Calculated properties

DFT (r2SCAN) run on Ba3AlO (space group Pm-3m), at the lattice parameters of Ca3AlO finished: electronic DOS in a window of about ±0.2 eV centered on the Fermi energy = 0.699 states/eV per atom, Drude plasma energy ħω_p averaged over directions = 4.793 eV, orientation-averaged ρλ product = 12.16 10⁻¹⁶ Ω m²
DFT (r2SCAN) run on BaZn3 (space group Pmmn) finished: high-energy cut-off of the phonon spectrum = 26 meV